V₄Eu₃CaO₁₂ (Pm, no. 6) | r²SCAN+U | field gradient Vzz (Ca): -2.30 ×10²¹ V/m² | field gradient's asymmetry (Ca): 0.29 | quadrupole coupling size (Ca): 2.27 MHz | highest NQR line (Ca): 0.482 MHz